## LuY2O4Br (space group Cmcm)
PBEsol, quasi-harmonic to first order, at constant pressure, with the electrons' part, if any results
heat capacity at constant pressure at 300 K by PBEsol: 167.2 J/(mol K)

## LiSbTe2 (space group #166)
PET-OMAD-S (machine-learned potential) results
entropy at 298.15 K: 176.36 J/(mol K)

## Ti2Sn (space group #194)
PBEsol results
lowest optical phonon at the zone centre (negative if imaginary): 66.13 cm⁻¹
mean linear thermal expansion coefficient at 300 K: 10.72 10⁻⁶/K
thermal expansion coefficient across the c axis at 300 K: 8.791 10⁻⁶/K
thermal expansion coefficient along the c axis at 300 K: 14.59 10⁻⁶/K
mean Grüneisen parameter at 300 K: 1.805
heat capacity at constant pressure at 300 K: 72.63 J/(mol K)

## Ta2NbN3 (space group P-6m2)
PET-OMAD-S (machine-learned potential) results
entropy at 298.15 K: 106.20 J/(mol K)